Simulation summary

Q: What does hybrid DFT (HSE06) give for Ag4SnSb (space group P4mm)?
A: The unit-cell volume (6 atoms) is 125.5 Å³.

Q: What does rigid-ion Morse (force field) give for GeSi2O6 (space group #5)?
A: The volume of the unit cell is 247.3 Å³ and the number of formula units Z is 2.

Task: estimate the SevenNet-l3i5+D3(BJ) (machine-learned potential) result for Cs2Rb2AuI2Cl (space group #10).
Answer: volume of the unit cell (Z = 1) 374.3 Å³

Q: What does HISS give for palladium monosilicide (space group #216)?
A: The unit cell volume is 156.7 Å³ and the number of atoms in the cell is 8.

Q: What does DFT (r2SCAN) give for Li2AuSn (space group #216)?
A: The unit cell volume (16 atoms) is 271.8 Å³.

Task: estimate the SevenNet-l3i5 (machine-learned potential) result for CrRh4 (space group #87).
Answer: volume of the unit cell 138.9 Å³, number of atoms in the cell 10 and volume per atom 13.89 Å³

Task: estimate the DFT (PBEsol) result for BaAu2SiSe4 (space group #23).
Answer: conventional cell volume (16 atoms) 421.4 Å³

Q: What does RPBE give for B2 potassium chloride (space group #221)?
A: The unit cell volume is 61.48 Å³, the number of atoms in the cell is 2 and the volume per atom is 30.74 Å³.